DFT results

Task: estimate the PBEsol result for O3-NaScO2.
Answer: unit-cell volume (hexagonal axes) 139.5 Å³, number of atoms in the cell 12 and volume per atom 11.62 Å³

Q: What does r2SCAN give for SmPt2B2C (I4/mmm)?
A: The unit-cell volume is 156.6 Å³, the number of atoms in the cell is 12 and the volume per atom is 13.05 Å³.